First-principles data

Mg4Ge4Te3SSe4 (space group P1) was studied in PET-OMat-S (machine-learned potential), where its atomic volume equals 24.0 Å3/atom.
Within r2SCAN, Mg2SrBa3Te2O12 (space group R3m) is found to have a G-modulus of 82.7 GPa, a Young modulus of 204 GPa, a negative ratio of transverse to axial strain of 0.23, a density ρ of 6.25 g/cm^3, a B of 128 GPa and a universal anisotropy index A^U of 0.31.